compound  space group  method  remark  ΔE$_{f}$ [eV per atom]
TiHf$_{4}$Sc  Amm2, no. 38  r²SCAN+SOC  -  0.01
CoVSi  P6$_{3}$mc, no. 186  PBEsol  -  -0.58
C$_{7}$H$_{10}$F$_{6}$O$_{4}$  C2/c, no. 15  r²SCAN+rVV10  -  -0.90
CuC$_{4}$N$_{10}$H$_{10}$Br$_{2}$  P$\bar{1}$, no. 2  r²SCAN+rVV10  -  -0.07
Mn$_{2}$TaPaH$_{6}$  R$\bar{3}$m, no. 166  r2SCAN  -  -0.23
CdDyCsSe$_{3}$  Cmcm, no. 63  MS2  -  -1.44
HgAlSc$_{2}$  Fm$\bar{3}$m, no. 225  RPA@r²SCAN  -  -0.42
Cu$_{3}$VSe$_{4}$ (copper vanadium selenide)  I$\bar{4}$2m, no. 121  r2SCAN  -  -0.44
BaMg2Au2  I4/mmm  r²SCAN+SOC  -  -0.66
stannite Cu2CdGeSe4  I-42m  WC  -  -0.32
Co$_{2}$Ca$_{2}$SiC  Immm, no. 71  r2SCAN  -  -0.32
SnInAgHf  Pmmm, no. 47  PET-OMAD-S (machine-learned potential)  -  -0.20
Ga$_{4}$Rh$_{4}$La$_{3}$  I$\bar{4}$3m, no. 217  r2SCAN  -  -0.84
Zn$_{3}$Sr$_{2}$  P$\bar{3}$m1, no. 164  r2SCAN  -  -0.20
Rh$_{5}$CoNb$_{2}$  Amm2, no. 38  r2SCAN  -  -0.48
quartz-type boron phosphate  P3$_{1}$21, no. 152  r2SCAN  -  -2.45
ZnSrOTe  P2$_{1}$2$_{1}$2$_{1}$, no. 19  r2SCAN  -  -1.77
CaGa$_{2}$O$_{4}$ (calcium gallate)  Pna2$_{1}$, no. 33  r²SCANh  -  -2.48
CdBePo$_{2}$  Pmn2$_{1}$, no. 31  HSE06  -  -0.26
In2UTe3  C2/m  r²SCAN+rVV10  -  -0.59
A15 IrNb$_{3}$  -  revTPSS  doubtful: it includes the strain energy of another functional's geometry  -0.38
β-RuP4  P-1  r2SCAN  -  -0.53
Ga$_{4}$Cu$_{3}$PdSr$_{2}$  P$\bar{4}$m2, no. 115  r2SCAN  -  -0.41
LaFeO$_{4}$  P$\bar{1}$, no. 2  r²SCAN+U  -  -2.14